| Compound | Symmetry | Theory | Result |
|---|---|---|---|
| sulfur diiodide (SI2) | P42/mnm | PET-OMat-S+D3(BJ) (machine-learned potential) | cell volume V (Z = 2) 224.8 Å³ |
| Ba2CN2ICl | Cm | r2SCAN+rVV10 | volume of the unit cell (Z = 2) 399.1 Å³; volume per atom 28.51 Å³ |
| Lu3O4 | P-1 | r²SCAN | unit cell volume (Z = 8) 833.3 Å³; volume per atom 14.88 Å³ |
| Heusler InCu2Tm | - | r²SCAN | unit cell volume 282.6 Å³; number of formula units Z 4; volume per atom 17.66 Å³ |
| ZnGeN2 | R-3m | r²SCAN | conventional cell volume (hexagonal axes) 114.3 Å³; number of formula units Z 3 |
| 3R-silver indium oxide | - | HSE | conventional cell volume (hexagonal axes, 12 atoms) 177.7 Å³ |
| WRb3O4F | I4/mcm | r²SCAN | conventional cell volume (36 atoms) 725.8 Å³; volume per atom 20.16 Å³ |
| CoMn2SiO4 | Cm | r2SCAN+U | unit cell volume (Z = 2) 195.5 Å³; volume per atom 12.22 Å³ |
| SnNiGe | F-43m | MACE-MPA-0 (machine-learned potential) | unit cell volume (12 atoms) 220.3 Å³ |
| monoclinic gallium(III) sulfide | Cc | LDA | cell volume V (Z = 4) 407.6 Å³ |
| CaMg2Ag3 | P4/mmm | r2SCAN+SOC | volume of the unit cell (6 atoms) 121.9 Å³ |
| C12H14N2O3 | P-1 | r2SCAN+rVV10 | unit-cell volume (62 atoms) 522.7 Å³ |